The random-alloy phase of Cr0.5Ti0.5N (space group Fm-3m) was studied in DFT-r2SCAN, where its mixing energy equals 51.1 meV atom⁻¹, its regular solution parameter Ω equals 0.409 eV per shared site, its mass per unit volume equals 5.76 g/cm^3 and its volume expansion relative to Vegard's rule equals 0.5 %.
The random-alloy phase of Cu2CdSi0.625Ge0.375S4 (space group Pmn21) was studied in DFT-r2SCAN, where its mixing energy equals 0.8 meV atom⁻¹, its regular solution parameter Ω equals 0.026 eV per shared site, its mass per unit volume equals 4.42 g/cm^3 and its volume expansion relative to Vegard's rule equals 0.0 %.
A random alloy of Sr2Mg0.25Ca0.75WO6 (space group I4/m) was studied in DFT-r2SCAN (remark: The cell didn't keep the structure that is given, since the atoms of one kind of site moved 0.35 Å together, so its values are those of a distorted form), where its mixing energy equals 2.1 meV atom⁻¹, its regular solution parameter Ω equals 0.114 eV per shared site, its mass per unit volume equals 6.04 g/cm^3 and its volume expansion relative to Vegard's rule equals 0.4 %.
The random-alloy phase of Nb3Te0.25Sn0.75 (space group Pm-3n) was studied in DFT-r2SCAN, where its mixing energy equals -18.9 meV atom⁻¹, its regular solution parameter Ω equals -0.404 eV per shared site, its spin magnetisation per atom equals 0.04 μ_B/atom, its mass per unit volume equals 8.94 g/cm^3 and its volume expansion relative to Vegard's rule equals 0.0 %.
The random-alloy phase of Ca3Ge0.476Sn0.524O (space group Pm-3m) was studied in DFT-r2SCAN, where its mixing energy equals 2.8 meV atom⁻¹, its regular solution parameter Ω equals 0.057 eV per shared site, its mass per unit volume equals 3.58 g/cm^3 and its volume expansion relative to Vegard's rule equals 0.0 %.
A random alloy of Pb0.743Sn0.257Te (space group Fm-3m) was studied in r2SCAN+rVV10, where its mixing energy equals 3.3 meV atom⁻¹, its regular solution parameter Ω equals 0.034 eV per shared site, its mass per unit volume equals 7.72 g/cm^3 and its volume expansion relative to Vegard's rule equals 0.1 %.
Within r2SCAN+U, the random-alloy phase of LaV0.25Y0.75O3 (space group P21/c) is found to have a mixing energy of 28.3 meV atom⁻¹, a regular solution parameter Ω of 0.756 eV per shared site, a mass per unit volume of 6.09 g/cm^3 and a volume expansion relative to Vegard's rule of 0.5 %.